Simulation summary

With PBEsol, we obtain for BaH2 (space group Pnma) a wavenumber of the lowest-lying optical phonon at the Brillouin zone centre (negative if imaginary) of 62.39 cm-1, an isotropically averaged linear thermal expansion coefficient (TEC) at room temperature of 12.61 ppm/°C, a Grüneisen coefficient at a temperature of 300 K of 0.806, a constant-pressure heat capacity (Cp) at room temperature of 46.14 J/(mol K) and an entropy (298.15 K) of 57.60 J/(mol K). As measured, BaH2 (Pnma) has a heat capacity of 46 J/(mol K) (298 K) and a standard entropy of 15.4 cal/(mol K) (298 K). With PBEsol+DMFT, we obtain for LaFe₂Si (space group P6₃/mmc, hexagonal) an electronic specific heat coefficient of 61.60 mJ/(mol K²).